C12H10N2 in Pc, no. 7; r2SCAN+rVV10; formation energy: 0.0 eV/atom
quartz (SiO2) in P3_221, no. 154, (Zr_Si–S_O) defect complex; r2SCAN (remark: some electrons of S_O–Zr_Si(-2) may be the host's own); transition level above valence band (-1/-2): 6.29 eV
Sc6GeTe4S in C2/m, no. 12; OFR2; volume: 23 Å³/atom
KHg(CN)2I in Cmcm; r2SCAN+rVV10; field gradient Vzz (N): -8.76 ×10²¹ V/m²; field gradient's asymmetry (N): 0.01; quadrupole coupling size (N): 4.33 MHz; highest NQR line (N): 3.25 MHz; field gradient Vzz (I): -10.9 ×10²¹ V/m²; field gradient's asymmetry (I): 0.51
MgAl3 in R-3m, no. 166; r2SCAN; bulk modulus: 72 GPa
Pb6Se5S in C2/m, no. 12; r2SCAN; r2SCAN gap without the coupling: 0.61 eV
AgFe2SbTe4 in I-42m, no. 121; PBEsol (remark: not the ground state); bulk modulus: 40 GPa
O-terminated PtCoO2(0001) (delafossite structure) with a NiAl(110) overlayer; r2SCAN+rVV10; spacing: 1.82 Å